First-principles data

We ran HSE on SrLa17Sc6O36 [P1] and found that its unit cell volume is 988.2 Å³, its number of formula units Z is 1 and its volume per atom is 16.47 Å³.
We ran r2SCAN0 on NaAsS2 [P21/c] and found that its unit cell volume (16 atoms) is 375.4 Å³.
When tetragonal CuScHf [I4mm] is calculated with PET-MAD-S 1.6 (machine-learned potential), the unit cell volume (Z = 2) is 113.3 Å³.
When orthorhombic ordered Zr0.5Ti0.5O2 [Pmma] is calculated with r²SCAN, the unit cell volume is 154.9 Å³ and the number of atoms in the cell is 12.
We ran r²SCAN on L21 GaHfNi2 and found that its unit cell volume is 217.8 Å³ and its number of formula units Z is 4.
We ran r²SCAN on cubic InBiAu [F-43m] and found that its unit cell volume (Z = 4) is 320.1 Å³.
When hexagonal TaAlTe4 [P-6m2] is calculated with PBE+D3(BJ), the unit cell volume (12 atoms) is 309.3 Å³.
When PbSiGe2 [Pmm2] is calculated with AM05, the unit cell volume is 107.0 Å³ and the number of atoms in the cell is 4.
We ran SG4 on tetragonal In4As2PSb [I-4] and found that its unit cell volume is 461.8 Å³ and its number of formula units Z is 2.
We ran r²SCAN on rhombohedral SnSrBa3O6 [R-3c] and found that its unit cell volume (hexagonal axes, Z = 6) is 1155 Å³.
When rhombohedral ordered BaSr0.5Ca0.5BiBr [R3m] is calculated with r2SCAN+D4, the unit cell volume (hexagonal axes) is 977.7 Å³ and the number of atoms in the cell is 24.
We ran PET-MAD-S 1.6 (machine-learned potential) on rhombohedral In3Mg2 [R-3m] and found that its unit cell volume (hexagonal axes) is 351.3 Å³ and its number of formula units Z is 3.
When trigonal Ni2TaP2 [P-3m1] is calculated with PET-OMat-S (machine-learned potential), the unit cell volume (Z = 1) is 68.05 Å³ and the volume per atom is 13.61 Å³.
When hexagonal Ti3C2Cr [P6_3/mmc] is calculated with GGA-PBEsol, the unit cell volume (Z = 2) is 141.1 Å³.
We ran PET-OMat-S (machine-learned potential) on tetragonal Pt2GeSi [P4mm] and found that its unit cell volume is 63.02 Å³ and its number of formula units Z is 1.
We ran GGA-PBE on zinc-blende CdTe [F-43m] and found that its unit cell volume (Z = 4) is 291.3 Å³.